MgLi2GeSe4 (I-42m) / HSEsol / calculated min. direct gap 2.75 eV / ρ_calc 3.78 g/cc / formation energy ΔEcp relative to the most competing phases 13 meV/atom [expt.: MgLi2GeSe4 (orthorhombic): density = 3.686 g/cm³ (single crystal, 153 K, calculated from X-ray cell)]